Q: What does r²SCAN+rVV10 give for non-crystalline Ge₃₁Te₃₇Se₃₂ (remark: a learned potential made the glass; its conductivities tend to be high)?
A: The minimum thermal conductivity at room temperature (Cahill-Pohl model) is 0.25 W m-1 K-1, the high-temperature amorphous limit of thermal conductivity (Cahill–Pohl) is 0.26 W m-1 K-1, the longitudinal speed of sound is 2.24 km/s and the shear-wave velocity V_S is 1.22 km/s.

Task: estimate the r²SCAN+rVV10 result for non-crystalline Si₀.₆₇Zr₀.₁₇Al₀.₀₉Mg₀.₀₇O₁.₁₉₁N₀.₄₆₃ (remark: a learned potential made the glass).
Answer: minimum thermal conductivity at room temperature (Cahill-Pohl model) 1.2 W m-1 K-1, high-temperature amorphous limit of thermal conductivity (Cahill–Pohl) 1.5 W m-1 K-1, longitudinal speed of sound 6.70 km/s and shear-wave velocity V_S 3.86 km/s

Q: What does r²SCAN+rVV10 give for non-crystalline C₇₀H₃₀ (1.951 g/cc) (remark: a learned potential made the glass)?
A: The minimum thermal conductivity at room temperature (Cahill-Pohl model) is 1.9 W m-1 K-1, the high-temperature amorphous limit of thermal conductivity (Cahill–Pohl) is 3.3 W m-1 K-1, the longitudinal speed of sound is 10.6 km/s and the shear-wave velocity V_S is 5.93 km/s.

Task: estimate the r²SCAN+rVV10 result for non-crystalline (Ta₂O₅)₀.₇₀₂(HfO₂)₀.₂₄₆(Al₂O₃)₀.₀₅₃ (remark: a learned potential made the glass).
Answer: minimum thermal conductivity at room temperature (Cahill-Pohl model) 0.75 W m-1 K-1, high-temperature amorphous limit of thermal conductivity (Cahill–Pohl) 0.80 W m-1 K-1, longitudinal speed of sound 3.94 km/s and shear-wave velocity V_S 2.18 km/s

Q: What does r²SCAN+rVV10 give for non-crystalline Ge₂₅Te₇₅ (at.%) (remark: a learned potential made the glass; its conductivities tend to be high)?
A: The minimum thermal conductivity at room temperature (Cahill-Pohl model) is 0.24 W m-1 K-1, the high-temperature amorphous limit of thermal conductivity (Cahill–Pohl) is 0.24 W m-1 K-1, the longitudinal speed of sound is 2.21 km/s and the shear-wave velocity V_S is 1.21 km/s.

Q: What does r²SCAN+rVV10 give for amorphous Ge35As30S35 (remark: a learned potential made the glass; its conductivities tend to be high)?
A: The minimum thermal conductivity at room temperature (Cahill-Pohl model) is 0.44 W m-1 K-1, the high-temperature amorphous limit of thermal conductivity (Cahill–Pohl) is 0.45 W m-1 K-1, the longitudinal speed of sound is 3.26 km/s and the shear-wave velocity V_S is 1.81 km/s.

Q: What does r²SCAN+rVV10 give for non-crystalline Ge₇As₇Sb₂₃Te₆₃ (remark: a learned potential made the glass; its conductivities tend to be high)?
A: The minimum thermal conductivity at room temperature (Cahill-Pohl model) is 0.24 W m-1 K-1, the high-temperature amorphous limit of thermal conductivity (Cahill–Pohl) is 0.25 W m-1 K-1, the longitudinal speed of sound is 2.27 km/s and the shear-wave velocity V_S is 1.20 km/s.

Task: estimate the r²SCAN+rVV10 result for amorphous Si48B27N25 at 2.576 g/cm³ (remark: a learned potential made the glass).
Answer: minimum thermal conductivity at room temperature (Cahill-Pohl model) 1.4 W m-1 K-1, high-temperature amorphous limit of thermal conductivity (Cahill–Pohl) 2.0 W m-1 K-1, longitudinal speed of sound 8.98 km/s and shear-wave velocity V_S 5.12 km/s

Task: estimate the r²SCAN+rVV10 result for non-crystalline As₁₄Te₅₄S₃₂ (remark: a learned potential made the glass; its conductivities tend to be high).
Answer: minimum thermal conductivity at room temperature (Cahill-Pohl model) 0.26 W m-1 K-1, high-temperature amorphous limit of thermal conductivity (Cahill–Pohl) 0.27 W m-1 K-1, longitudinal speed of sound 2.30 km/s and shear-wave velocity V_S 1.24 km/s

Task: estimate the r²SCAN+rVV10 result for non-crystalline (SiO₂)₀.₇₅₈(Ga₂O₃)₀.₂₄₂ (remark: a learned potential made the glass; the cells have voids).
Answer: minimum thermal conductivity at room temperature (Cahill-Pohl model) 0.92 W m-1 K-1, high-temperature amorphous limit of thermal conductivity (Cahill–Pohl) 1.0 W m-1 K-1, longitudinal speed of sound 5.04 km/s and shear-wave velocity V_S 2.95 km/s

Q: What does r²SCAN+rVV10 give for non-crystalline (Al₂O₃)₀.₆₂₆(SiO₂)₀.₃₇₄ (remark: a learned potential made the glass)?
A: The minimum thermal conductivity at room temperature (Cahill-Pohl model) is 1.4 W m-1 K-1, the high-temperature amorphous limit of thermal conductivity (Cahill–Pohl) is 1.8 W m-1 K-1, the longitudinal speed of sound is 7.57 km/s and the shear-wave velocity V_S is 4.24 km/s.

Q: What does r²SCAN+rVV10 give for non-crystalline Ge₄₄Te₃₂Se₂₄ (remark: a learned potential made the glass; its conductivities tend to be high)?
A: The minimum thermal conductivity at room temperature (Cahill-Pohl model) is 0.31 W m-1 K-1, the high-temperature amorphous limit of thermal conductivity (Cahill–Pohl) is 0.31 W m-1 K-1, the longitudinal speed of sound is 2.56 km/s and the shear-wave velocity V_S is 1.40 km/s.

Task: estimate the r²SCAN+rVV10 result for non-crystalline 57.7PbO-19.4Bi₂O₃-22.9SiO₂ (mol%) (remark: a learned potential made the glass; the cells have voids).
Answer: minimum thermal conductivity at room temperature (Cahill-Pohl model) 0.37 W m-1 K-1, high-temperature amorphous limit of thermal conductivity (Cahill–Pohl) 0.38 W m-1 K-1, longitudinal speed of sound 2.35 km/s and shear-wave velocity V_S 1.26 km/s

Task: estimate the r²SCAN+rVV10 result for non-crystalline (SnO₂)₀.₅₄(HfO₂)₀.₂₆(SiO₂)₀.₁₂(WO₃)₀.₀₈ (remark: a learned potential made the glass).
Answer: minimum thermal conductivity at room temperature (Cahill-Pohl model) 0.88 W m-1 K-1, high-temperature amorphous limit of thermal conductivity (Cahill–Pohl) 0.97 W m-1 K-1, longitudinal speed of sound 4.75 km/s and shear-wave velocity V_S 2.47 km/s

Task: estimate the r²SCAN+rVV10 result for non-crystalline (ZnO)₀.₄₂₇(Al₂O₃)₀.₁₆₇(In₂O₃)₀.₁₆₇(ZrO₂)₀.₂₄ (remark: a learned potential made the glass).
Answer: minimum thermal conductivity at room temperature (Cahill-Pohl model) 1.0 W m-1 K-1, high-temperature amorphous limit of thermal conductivity (Cahill–Pohl) 1.1 W m-1 K-1, longitudinal speed of sound 5.46 km/s and shear-wave velocity V_S 2.80 km/s

Task: estimate the r²SCAN+rVV10 result for non-crystalline (Ta₂O₅)₀.₈₈(Sc₂O₃)₀.₁₂ (remark: a learned potential made the glass).
Answer: minimum thermal conductivity at room temperature (Cahill-Pohl model) 0.77 W m-1 K-1, high-temperature amorphous limit of thermal conductivity (Cahill–Pohl) 0.82 W m-1 K-1, longitudinal speed of sound 4.03 km/s and shear-wave velocity V_S 2.21 km/s